Calculated properties

According to r2SCAN with hybrid band edges, GaN covered by a-Al$_{0.6}$Hf$_{0.4}$O$_{1.03}$N$_{0.44}$ (remark: a learned potential made the glass; this method failed a lab check: barrier for electrons) has a ΔE$_c$ (Al$_{0.6}$Hf$_{0.4}$O$_{1.03}$N$_{0.44}$ minus GaN) of 1.719 eV.
At the r2SCAN + spin-orbit coupling level, iron tantalum oxide (FeTaO$_4$) (#35) shows an anisotropy constant K of 0.27 MJ/m³, a MAE of 0.11 meV per magnetic atom, a magnetic anisotropy field H$_K$ of 2.3 T, a magnetic hardness parameter √(K/(μ₀M_s²)) of 2.01, a theoretical maximum energy product of 17 kJ/m³ and a μ₀M_spin of 0.29 T.
At the r2SCAN meta-GGA level, AgZn6Ga8 (R-3) shows an average Ag Bader charge of -0.52 e, an average Zn Bader charge of 0.02 e and an average Ga Bader charge of 0.05 e.
At the r2SCAN+rVV10 level, a-C:H (18 at.% H, 2.378 g/cm3) (remark: a learned potential made the glass; this method failed its lab check; its conductivities tend to be low) shows a vibrational thermal conductivity at 600 K in the Allen–Feldman model of 2.46 W/(m K).
At the HSE06 + spin-orbit coupling level, calcium copper arsenide (CaCuAs) (#194) shows a σ$_{aa}$/τ at zero doping and T = 300 K of 0.00042 ×10¹⁸ per Ω m s, a σ$_{aa}$/τ at zero doping and T = 600 K of 0.11 ×10¹⁸ per Ω m s, a σ$_{aa}$/τ at zero doping and T = 900 K of 0.96 ×10¹⁸ per Ω m s, a σ$_{cc}$/τ at zero doping and T = 300 K of 0.00015 ×10¹⁸ per Ω m s, a σ$_{cc}$/τ at zero doping and T = 600 K of 0.045 ×10¹⁸ per Ω m s and a σ$_{cc}$/τ at zero doping and T = 900 K of 0.39 ×10¹⁸ per Ω m s.
According to HSE06 hybrid DFT, Pb$_3$S$_3$SeZn (#160) has a calculated minimum vertical band gap of 0.819 eV.
According to HSE06 hybrid DFT, Al vacancy in AlSiSe3 (P-31m) (remark: further charges may be stable) has a (0/-) thermodynamic transition level above the valence band edge of 0.59 eV, a (0/-) thermodynamic transition level below the conduction band edge of 1.92 eV, a (-/2-) thermodynamic transition level above the valence band edge of 1.31 eV, a (-/2-) thermodynamic transition level below the conduction band edge of 1.20 eV, a (2-/3-) thermodynamic transition level above the valence band edge of 1.74 eV and a (2-/3-) thermodynamic transition level below the conduction band edge of 0.77 eV.
According to r2SCAN meta-GGA, MgZrRhPt intermetallic (#216) (remark: elastically unstable) has a ρ$_{calc}$ of 10.3 g/cm³.